Calculated properties

[r2SCAN] iridium boride (Ir₅B₄) (P6₃/mmc, #194): energy above hull = 46 meV/atom, cohesive energy = 6.92 eV/atom, states at Fermi level = 0.34 per eV per atom, unenhanced Sommerfeld coefficient = 7.20 mJ/(mol K²), density = 16.68 g/cm³, formation energy with spin-orbit coupling = -0.186 eV/atom